Computed values

At the r2SCAN + SOC level, electrons in K2NaGaP2 (space group Ibam) shows a S (900 K, doping 1e+18 cm⁻³) of -735 μV/K, a S (900 K, doping 1e+19 cm⁻³) of -537 μV/K, a S (900 K, doping 1e+20 cm⁻³) of -342 μV/K and a S (900 K, doping 1e+21 cm⁻³) of -163 μV/K. At the HSE06 + SOC level, electron transport in AuYO₃ (space group Pbcm, #57) shows a S (900 K, doping 1e+18 cm⁻³) of -824 μV/K, a S (900 K, doping 1e+19 cm⁻³) of -625 μV/K, a S (900 K, doping 1e+20 cm⁻³) of -427 μV/K and a S (900 K, doping 1e+21 cm⁻³) of -229 μV/K.